First-principles data

Pd$_{5}$AuBi$_{4}$ in Immm was studied in DFT (r2SCAN), where its cell volume (20 atoms) equals 426.8 Å³.
Within DFT (r2SCAN), Eu$_{3}$NbO$_{7}$ in P$\bar{1}$ is found to have a unit cell volume (Z = 2) of 304.7 Å³.
Within DFT-PBEsol, AuPd$_{3}$ in I4/mmm is found to have a cell volume V (Z = 2) of 121.0 Å³ and a volume per atom of 15.12 Å³.
Within DFT (r2SCAN), KTi₂V₃O₁₂ in R3̄c, rhombohedral is found to have a unit cell volume (hexagonal axes, Z = 6) of 1643 Å³.
Within DFT-PBE, Be8VZn4 in I4/mmm is found to have a unit cell volume of 266.0 Å³ and a number of formula units Z of 2.
Within PET-OMat-S (machine-learned potential), Pb$_{3}$Ge$_{7}$ in I$\bar{4}$m2 is found to have a unit cell volume (20 atoms) of 578.8 Å³ and a volume per atom of 28.94 Å³.
RhPt$_{7}$ in Fm$\bar{3}$m was studied in GAM, where its volume of the unit cell (32 atoms) equals 499.3 Å³.
WV$_{2}$O$_{6}$ in P4$_{2}$/mnm was studied in PBE+U, where its cell volume equals 202.7 Å³ and its number of formula units Z equals 2.
Within DFT-PBE, YSc3Al2N6 in Pm is found to have a volume of the conventional unit cell of 141.1 Å³, a number of atoms in the cell of 12 and a volume per atom of 11.75 Å³.
Within DFT-PBEsol, Ru6Ta3Mo3Ni4 in Fmm2 is found to have a unit cell volume of 882.6 Å³, a number of atoms in the cell of 64 and a volume per atom of 13.79 Å³.
Within DFT-PBEsol, NbZr$_{2}$Te$_{6}$ in C2/m is found to have a unit cell volume of 488.9 Å³ and a number of atoms in the cell of 18.
Within DFT (r2SCAN), La$_{2}$IrPt in Amm2 is found to have a cell volume V of 196.6 Å³ and a number of formula units Z of 2.
hcp Ag in P6$_{3}$/mmc was studied in hybrid DFT (HSE06), where its volume of the conventional unit cell equals 35.61 Å³ and its number of atoms in the cell equals 2.
C$_{4}$H$_{10}$N$_{4}$O$_{2}$ in P$\bar{1}$ was studied in r2SCAN+rVV10, where its volume of the unit cell (Z = 2) equals 321.9 Å³.
FeCuZn$_{6}$ in P4/mmm was studied in DFT (r2SCAN), where its conventional cell volume equals 105.0 Å³ and its number of atoms in the cell equals 8.
Within r2SCAN+SOC, Sr$_{2}$Y in R$\bar{3}$m is found to have a unit-cell volume (hexagonal axes, Z = 3) of 413.8 Å³.
Within PET-OMAD-S (machine-learned potential), Na$_{2}$CdSe$_{2}$ in P3m1 is found to have a unit cell volume (Z = 1) of 123.5 Å³ and a volume per atom of 24.70 Å³.
NiFe$_{2}$O$_{4}$ in I2$_{1}$2$_{1}$2$_{1}$ was studied in r2SCAN+U, where its unit-cell volume (56 atoms) equals 587.4 Å³ and its volume per atom equals 10.49 Å³.
Within mBEEF, Hf$_{2}$SiGeO$_{8}$ in I$\bar{4}$m2 is found to have a unit-cell volume of 265.3 Å³, a number of formula units Z of 2 and a volume per atom of 11.05 Å³.
Within optB88-vdW, TaHf$_{2}$S$_{4}$TeSe in Cm is found to have a unit-cell volume of 419.1 Å³, a number of atoms in the cell of 18 and a volume per atom of 23.29 Å³.
Cs$_{2}$Ru$_{2}$O$_{9}$ in R$\bar{3}$m was studied in DFT (r2SCAN), where its volume of the conventional unit cell (hexagonal axes) equals 791.7 Å³ and its number of atoms in the cell equals 39.
Fe$_{7}$Ga in I4/mmm was studied in hybrid DFT (HSE06) (remark: doubtful), where its unit cell volume equals 202.2 Å³ and its number of atoms in the cell equals 16.
Within DFT (r2SCAN), TaGaC in P3m1 is found to have a unit-cell volume of 83.46 Å³ and a number of formula units Z of 2.
Within PET-MAD-S 1.6 (machine-learned potential), InAl$_{3}$Sb$_{3}$As in P3m1 is found to have a unit cell volume of 232.4 Å³ and a number of atoms in the cell of 8.
Li2SbPO6 in R-3 was studied in DFT (LDA), where its unit cell volume (hexagonal axes, Z = 3) equals 257.6 Å³.
Within SevenNet-l3i5 (machine-learned potential), SnHf3O8 in Immm is found to have a unit cell volume of 305.1 Å³ and a number of formula units Z of 2.
Ni3AuSe in Pm-3m was studied in SOGGA, where its unit cell volume equals 76.00 Å³, its number of atoms in the cell equals 5 and its volume per atom equals 15.20 Å³.
MoO2Cl2 in Pmc21 was studied in DFT (LDA), where its unit-cell volume equals 221.9 Å³ and its number of formula units Z equals 2.
Ga2ScAlO6 in P4/mmm was studied in MACE-MPA-0 (machine-learned potential), where its cell volume equals 120.8 Å³ and its number of formula units Z equals 1.
Within DFT (r2SCAN), TiIrSi$_{2}$ in Pmmm is found to have a cell volume V (4 atoms) of 54.42 Å³.
Within DFT (r2SCAN), CdHg$_{2}$S$_{2}$Se in Cmc2$_{1}$ is found to have a unit cell volume (24 atoms) of 649.3 Å³.
2H-CuAlO2 in P63/mmc was studied in DFT-PBEsol, where its unit-cell volume (8 atoms) equals 80.19 Å³ and its volume per atom equals 10.02 Å³.